With DFT-r2SCAN, we obtain for hexagonal Ba5Ta2O9Cl2 (space group P63/mmc) a single-crystal elastic constant C11 of 104 GPa, a single-crystal elastic constant C12 of 38.2 GPa, a single-crystal elastic constant C13 of 28.8 GPa, a single-crystal elastic constant C33 of 99.8 GPa and a single-crystal elastic constant C44 of 10.6 GPa.
With DFT-r2SCAN, we obtain for Ba2BiAlO6 (space group R-3m) a mean net atomic charge of Ba from Bader analysis of 1.61 e, a mean net atomic charge of Bi from Bader analysis of 2.54 e, a mean net atomic charge of Al from Bader analysis of 2.58 e and a mean net atomic charge of O from Bader analysis of -1.39 e.
Calculations on triclinic C20H8NiS12 (space group P-1) with r2SCAN+rVV10 yield a formation enthalpy of 0.13 eV/atom.
With DFT-r2SCAN, we obtain for orthorhombic Ag7Zn5In (space group Imm2) an EFG tensor eigenvalue V_zz for In of 4.96 ×10²¹ V/m², an In quadrupolar asymmetry parameter η_Q of 0.55, an In NQCC (absolute value) of 92.6 MHz and a highest NQR transition frequency for In of 15.0 MHz.